Ge7Si25 in No. 1 by r2SCAN => average volume of germanium atoms by Bader partitioning 22.9 Å^3, average volume of silicon atoms by Bader partitioning 20.0 Å^3
potassium sodium thorium fluoride KNaThF6 in No. 147, calculated at 300 K by r2SCAN => median free path ℓ of the phonons that carry heat 6.9 nm, median group velocity of heat-carrying phonons 1.8 km s⁻¹, median τ of heat-carrying phonons 4.1 ps
brenkite (Ca2CO3F2) by r2SCAN => average Ca Bader charge 1.68 e, average C Bader charge 2.37 e, average O Bader charge -1.34 e, average F Bader charge -0.85 e
strontium manganese platinum phosphide Sr2MnPt7P3 in No. 119 by r2SCAN => magnitude of m_s(Mn) with SOC 4.28 Bohr magnetons, net spin magnetisation including spin-orbit coupling 4.76 μB per formula unit
BaMn2V2O8 in I41/acd by r2SCAN+U => elastic stiffness constant C11 138 GPa, elastic stiffness constant C12 73.8 GPa, elastic stiffness constant C13 55.5 GPa, elastic stiffness constant C33 126 GPa, elastic stiffness constant C44 45.5 GPa, elastic stiffness constant C66 40.4 GPa
MgCd2Te3 in Cc by r2SCAN+rVV10 => effective mass of electrons 0.15 mₑ
scandium nickel silicide ScNi2Si2 in No. 139 by r2SCAN => elastic stiffness constant C11 236 GPa, elastic stiffness constant C12 80.4 GPa, elastic stiffness constant C13 131 GPa, elastic stiffness constant C33 256 GPa, elastic stiffness constant C44 82.4 GPa, elastic stiffness constant C66 54.9 GPa
MoHoO4F in No. 14 by r2SCAN shifted to the HSE06 gap (remark: 4f levels left out) => direct absorption edge (α = 1 μm⁻¹) 5.38 eV, calculated absorption threshold measured from the band-gap energy 0.13 eV, direct absorption edge (α = 10 μm⁻¹) 5.44 eV, optical absorption coefficient for vertical transitions at a wavelength of 589 nm 0.00 per μm, ideal solar cell efficiency η (thickness L = 0.5 μm, direct absorption) 0.0 %
Al6N3P2As in No. 6, neutral point defect Vac(Al) (site 6 of 6), 24-atom supercell, referenced to the pure elements by r2SCAN+rVV10 => ΔE_f 3.11 eV
ZrNiPtIn in F-43m by r2SCAN => bare Drude plasma energy 4.52 eV, first (lowest) plasmon energy 13.86 eV, solar-weighted absorptance of an optically thick sample 47 %, T_lum (film thickness 10 nm) 30 %, average interband ε₂ between 800 and 2500 nm 30
manganese cobalt oxide MnCoO4 in No. 12, 2D sheet, 2L by r2SCAN+D3(BJ) => cleavage energy 0.32 J/m^2
BaCa2SrNb2O9 in P-3m1 by HSE06 (remark: doubtful) => hole effective mass (harmonic mean over directions) 1.867 mₑ
Ba2MgMoO6 in Fm-3m, Nb on Mo's site by r2SCAN with HSE06 band edges => number of singly occupied orbitals in the 0 charge state 1, number of singly occupied orbitals in the -1 charge state 0.00
VOF2 in P1 by r2SCAN+U => VBM offset between the two spin channels 1.74 eV, width of the fully spin-polarized energy window above the CBM 0.35 eV
yttrium scandium selenide Y4ScSe7 in No. 8 by r2SCAN+rVV10 => atomic volume 24.8 Å³/atom
C10H10N2O8S2Zn in No. 2 by r2SCAN+rVV10 => closest N–H contact distance 1.05 Å, closest H–C contact distance 1.08 Å, first-neighbor distance r(C–C) 1.37 Å, closest O–S contact distance 1.45 Å, closest Zn–O contact distance 1.95 Å